{"formula": "Ba2Zn2Se3S", "sg": "Pm, no. 6", "xc": "DFT-HSE06", "cell volume V [Å³]": 277.3, "number of formula units Z": 1, "volume per atom [Å³]": 34.66}
{"formula": "Ca5Au2", "sg": "C2/c, no. 15", "xc": "DFT-PBEsol", "cell volume V (Z = 4) [Å³]": 857.8}